First-principles data

Crystal  Symmetry  Functional  Result
sodium lanthanum tin oxide (NaLaSn₂O₆)  I4̄2m  PBEsol  cell volume (20 atoms) 257.5 Å³
Ta₈Ru₃Cu intermetallic  P4/mmm  PBEsol  cell volume (12 atoms) 193.2 Å³